Calculated properties

| Formula | Symmetry | Theory | Plasma frequency [eV] | rms band velocity at the Fermi level [×10⁵ m/s] | Bulk resistivity × electron mean free path [×10⁻¹⁶ Ω m²] | Smallest intraband plasma frequency [eV] | Highest plasma frequency ωp in any direction [eV] | Best-axis ρλ [×10⁻¹⁶ Ω m²] |
|---|---|---|---|---|---|---|---|---|
| intermetallic Co4Ga | I4/m, no. 87 | DFT-r2SCAN | 6.51 | 5.23 | 8.57 | 6.41 | 6.70 | 7.22 |
| lanthanum tin oxide La3SnO | C2/m, no. 12 | r2SCAN+rVV10 | 2.66 | 3.64 | 26.5 | 2.43 | 2.96 | 21.2 |
| Sc4GaSiC2 | P-6m2, no. 187 | DFT-r2SCAN | 4.41 | 6.55 | 21.4 | 0.33 | 5.40 | 14.3 |
| calcium hafnium zirconium nitride CaHf2ZrN4 | Imma, no. 74 | DFT-r2SCAN | 5.51 | 8.34 | 14.2 | 5.26 | 5.68 | 13.5 |
| yttrium gold germanide YAu4Ge2 | Cmmm, no. 65 | DFT-r2SCAN | 5.75 | 9.64 | 14.7 | 5.57 | 5.98 | 13.5 |
| zirconium vanadium zinc nitride Zr2V4Zn3N3 | C2/c, no. 15 | DFT-r2SCAN | 2.02 | 2.07 | 26.8 | 1.83 | 2.16 | 23.4 |
| intermetallic Y5Rh2Zn | I4/mcm, no. 140 | DFT-r2SCAN | 2.31 | 2.76 | 27.9 | 2.28 | 2.32 | 27.2 |
| intermetallic Hf2CuAg3 | P4mm, no. 99 | DFT-r2SCAN | 3.47 | 5.24 | 22.1 | 2.84 | 3.74 | 19.1 |